First-principles data

Within r²SCAN, Nb₂PSe₂ (space group P6₃/mmc, #194) is found to have a magnetic moment of 0.00 μB per formula unit.
Zr3Co8Cu (space group R3m) was studied in r²SCAN, where its magnetic moment equals 9.59 μB per formula unit.